Computed values

PdPt3Se8 (R-3m, #166) / HSE06 + SOC / intrinsic a-axis conductivity normalised by the relaxation time τ at 300 K: 0.75 ×10¹⁸ per Ω m s / intrinsic a-axis conductivity normalised by the relaxation time τ at 600 K: 3.3 ×10¹⁸ per Ω m s / intrinsic a-axis conductivity normalised by the relaxation time τ at 900 K: 6.9 ×10¹⁸ per Ω m s / σcc/τ at zero doping and T = 300 K: 1.2 ×10¹⁸ per Ω m s / σcc/τ at zero doping and T = 600 K: 4.5 ×10¹⁸ per Ω m s / σcc/τ at zero doping and T = 900 K: 8.3 ×10¹⁸ per Ω m s
ordered BaTe0.8S0.2 (Immm, #71) / r²SCAN+rVV10 / energy above the convex hull: 30 meV atom⁻¹ / atomization energy per atom: 4.57 eV atom⁻¹ / ρ_calc: 4.98 g/cm³ / E_form (SOC): -2.146 eV atom⁻¹
AlN (10-10) [P63mc]/Fe (110) [Im-3m] / r²SCAN+rVV10 (remark: this method missed its lab check) / total (electronic + ionic) dielectric constant of the film's bulk phase along the interface normal: 7.74 / bulk high-frequency dielectric constant of the film material along the film normal: 4.19
La3Rh2Ga3 (C2/m, #12) / r2SCAN meta-GGA / average partial charge on lanthanum by Bader partitioning: 1.33 e / average partial charge on rhodium by Bader partitioning: -1.13 e / average partial charge on gallium by Bader partitioning: -0.58 e
KYW2O8 (C2/c, #15) / r2SCAN meta-GGA / elastic stiffness constant C11: 135 GPa / elastic stiffness constant C12: 62.1 GPa / elastic stiffness constant C13: 77.0 GPa / elastic stiffness constant C22: 177 GPa / elastic stiffness constant C23: 90.6 GPa / elastic stiffness constant C33: 172 GPa
Ti6N (P-31m), +1.5% biaxial strain in the (0001) plane / r2SCAN meta-GGA / lowest optical-branch frequency at the BZ center (negative for an imaginary mode): 173.1 cm⁻¹
FeTaSe3 (P21/m, #11) / r²SCAN+rVV10 / Fe 3d PDOS at EF (states/eV/Fe atom): 0.14 / Ta 5d PDOS at EF (states/eV/Ta atom): 0.13 / Se 4p PDOS at EF (states/eV/Se atom): 0.066
SrZrP2O8 (C2/m, #12) / HSE06 hybrid DFT / K0: 65 GPa
PdPt2In4 (R-3m, #166) / r2SCAN meta-GGA / reflection dip wavelength λ_dip: 440 nm / reflectance at the dip: 51 %
ZnBe2S3 (Fdd2, #43), antisite Zn on the S sublattice (Zn_{S}), site 16b at 0.02 0.08 0.62 / r²SCAN with HSE06 band edges / E_ZPL (electron capture, initial charge +2): 2.13 eV / relaxation energy for electron capture in charge state +2: 0.69 eV / mean phonon energy of the q → q − 1 electron-capture transition with q = +2: 37 meV / lower bound on the electron–phonon coupling strength (Huang–Rhys S) for electron capture at defect charge +2: 18.5 / classical barrier for nonradiative electron capture in the +2 charge state: 0.75 eV / luminescence band maximum for radiative capture of an electron by the defect with charge +2: 1.44 eV
chalcopyrite ZnSiSb2, Al substituting for Zn (Al_{Zn}) / HSE06 hybrid DFT / (+1/0) level relative to the valence band maximum: 1.16 eV / (+1/0) level's depth below the conduction band minimum: 0.01 eV
Ca8Fe5Al3O20 (P1, #1) / r²SCAN+U / calculated minimum direct energy gap: 2.47 eV
Sc3SnN (Pm-3m, #221) / r2SCAN meta-GGA / Fermi-level DOS including spin-orbit effects: 0.57 per eV per atom
MnPd8Zn2 (C2/m, #12) / r2SCAN meta-GGA / elastic stiffness constant C46: 4.6 GPa
Nd2Zn3Ge6 (Cmcm) / r2SCAN meta-GGA / Nd 5d PDOS at EF (states/eV/Nd atom): 0.35 / Zn 3d PDOS at EF (states/eV/Zn atom): 0.009 / Ge 4s PDOS at EF (states/eV/Ge atom): 0.027 / Ge 4p PDOS at EF (states/eV/Ge atom): 0.18
Zr2PtAu (P21/m, #11) / r2SCAN meta-GGA / (ρλ)_max (worst transport axis): 25.5 ×10⁻¹⁶ Ω m²
ZrSi2 (010) [Cmcm]/MoTe2 (0001) [P63/mmc] / r²SCAN+rVV10 (remark: this method failed a lab check: work of separation) / ideal work of separation: 1.24 J m-2
Y4Ni4Al (C2/m, #12) / r2SCAN meta-GGA / Y 4d PDOS at EF (states/eV/Y atom): 0.83 / Ni 3d PDOS at EF (states/eV/Ni atom): 0.49 / Al 3p PDOS at EF (states/eV/Al atom): 0.77
Ca2NpTcN5 (Cmc21, #36) / r2SCAN meta-GGA / mean atomic volume: 13.7 Å³/atom
CuAgCdSiS2Te2 (C2, #5) / DFT (PBEsol) / lowest optical-branch frequency at the BZ center (negative for an imaginary mode): 26.07 cm⁻¹
Ca3IrN3 (Cmcm, #63), at 600 K / r2SCAN meta-GGA / percentage ratio of third-order to harmonic forces under classical thermal sampling: 25 / Γ_4ph as a percentage of Γ_total for heat-carrying phonons: 10 / percentage contribution of tunneling to thermal conductivity: 10
ordered In0.5Al0.5P (P-4m2, #115), conduction electrons / r²SCAN + SOC / S (600 K, doping 1e+18 cm⁻³): -590 μV K⁻¹ / S (600 K, doping 1e+19 cm⁻³): -394 μV K⁻¹ / S (600 K, doping 1e+20 cm⁻³): -215 μV K⁻¹ / S (600 K, doping 1e+21 cm⁻³): -82 μV K⁻¹
NaNbF6 (Fm-3m, #225), on the lattice of InNbF6 / SevenNet-0 (machine-learned potential) / lowest optical-branch frequency at the BZ center (negative for an imaginary mode): -49.93 cm⁻¹
Sc2S (P4/nmm) / TASK / electronic density of states near the Fermi level (within about 0.4 eV): 0.587 states/eV per atom